{"formula": "Sr2ZnHg2Al", "sg": "P-6m2", "xc": "PET-MAD-S 1.6 (machine-learned potential)", "volume of the conventional unit cell (6 atoms) [Å³]": 162.4, "volume per atom [Å³]": 27.06}
{"formula": "B2 IrLu", "sg": "Pm-3m, #221", "xc": "AM05", "cell volume (2 atoms) [Å³]": 36.34, "volume per atom [Å³]": 18.17}
{"formula": "BiGaMg2O6", "sg": "R3, #146", "xc": "DFT (PBEsol)", "unit-cell volume (hexagonal axes) [Å³]": 330.4, "number of atoms in the cell": 30, "volume per atom [Å³]": 11.01}
{"formula": "SSe3Zr6", "sg": "Amm2, #38", "xc": "HSE06 hybrid DFT", "unit cell volume [Å³]": 430.8, "number of atoms in the cell": 20}
{"formula": "Pb3CdSTe3", "sg": "Amm2", "xc": "PET-OMAD-S (machine-learned potential)", "conventional cell volume (16 atoms) [Å³]": 505.8}
{"formula": "Al6MoTi", "sg": "P4/mmm, #123", "xc": "r2SCAN meta-GGA", "cell volume V (Z = 1) [Å³]": 121.1}
{"formula": "HgTm2", "sg": "Pnma, #62", "xc": "r2SCAN+rVV10", "unit cell volume [Å³]": 306.4, "number of atoms in the cell": 12, "volume per atom [Å³]": 25.53}
{"formula": "HfVMo", "sg": "Imma", "xc": "DFT (PBE)", "conventional cell volume (Z = 4) [Å³]": 205.9}